First-principles data

Formula & Space group & Method & Remark & Result \\
\hline
(NH$_{4}$)$_{6}$Zn$_{6}$RhF$_{21}$ & R-3 & r2SCAN+rVV10 & - & volume of the conventional unit cell (hexagonal axes) 1409 Å³; number of atoms in the cell 174; volume per atom 8.100 Å³ \\
rhombohedral Ba2 La1 O6 Ru1 & #148 & DFT-PBEsol & not the ground state & unit cell volume (hexagonal axes) 459.5 Å³; number of formula units Z 3 \\
ZrSn2S3Se3 & Cm & rev-vdW-DF2 & - & cell volume 446.0 Å³; number of formula units Z 2 \\
Y$_{3}$ZrN$_{4}$ & Pm-3m & DFT-r2SCAN & - & cell volume V 110.9 Å³; number of atoms in the cell 8; volume per atom 13.86 Å³ \\
Ru11Pt & Pmm2 & SevenNet-l3i5 (machine-learned potential) & - & unit cell volume (12 atoms) 169.1 Å³ \\
Ag$_{2}$SiO$_{3}$ & P2$_{1}$2$_{1}$2$_{1}$ & DFT-r2SCAN & - & conventional cell volume (24 atoms) 322.3 Å³ \\
In$_{2}$Bi$_{2}$Se$_{5}$ & P-3m1 & r2SCAN+D4 & - & cell volume V (9 atoms) 245.8 Å³ \\
alpha-Sn & Fd-3m & DFT-PBE & - & unit cell volume (8 atoms) 293.7 Å³; volume per atom 36.71 Å³ \\
BaWF$_{6}$ & R-3m & PET-MAD-S 1.6 (machine-learned potential) & - & unit cell volume (hexagonal axes) 356.5 Å³; number of atoms in the cell 24; volume per atom 14.85 Å³ \\
BeS$_{2}$ & Pa-3 & DFT-HSE06 & - & unit cell volume (12 atoms) 166.9 Å³ \\
Rh4P3Te5 & Pm & DFT-r2SCAN & - & unit cell volume (Z = 1) 245.4 Å³ \\
Si$_{2}$CGe & R3m & PET-OMAD-S (machine-learned potential) & - & unit cell volume (hexagonal axes) 180.3 Å³; number of atoms in the cell 12 \\
La$_{3}$AcZr$_{4}$O$_{14}$ & R-3m & DFT-r2SCAN & - & unit cell volume (hexagonal axes) 961.6 Å³; number of atoms in the cell 66 \\
HfAu$_{2}$CuZn$_{2}$ & C2/m & SevenNet-l3i5 (machine-learned potential) & - & volume of the conventional unit cell (Z = 2) 199.8 Å³ \\
Rb$_{2}$In$_{2}$SiGe$_{3}$O$_{12}$ & P1 & SevenNet-0 (machine-learned potential) & - & volume of the conventional unit cell 284.4 Å³; number of formula units Z 1 \\
ThRuAl2 & Cmcm & DFT-PBE & - & conventional cell volume (Z = 4) 315.7 Å³ \\
Ba3Cd2Sb4 & C2/m & r2SCAN+rVV10 & - & cell volume V (18 atoms) 625.9 Å³ \\
FePt$_{4}$ & I4/m & DFT-r2SCAN & - & unit cell volume 148.4 Å³; number of formula units Z 2 \\
KSb(CO$_{3}$)$_{2}$ & C2/c & DFT-r2SCAN & - & unit cell volume 603.2 Å³; number of formula units Z 4 \\
AgAuF$_{4}$ & I4/mcm & PBE0 & - & volume of the unit cell (24 atoms) 378.0 Å³; volume per atom 15.75 Å³ \\
CeAl2 & Fd-3m & revPBE+D3 & - & cell volume V 475.4 Å³; number of formula units Z 8 \\
Ag2CuIn2 & I4/mmm & DFT-HSE06 & - & unit-cell volume 193.4 Å³; number of atoms in the cell 10 \\
Lu2CdS4 & Fd-3m & DFT-PBE & - & conventional cell volume (Z = 8) 1378 Å³; volume per atom 24.60 Å³ \\
MnPt2Zn & P4/mmm & DFT-r2SCAN & - & unit cell volume 58.08 Å³; number of formula units Z 1 \\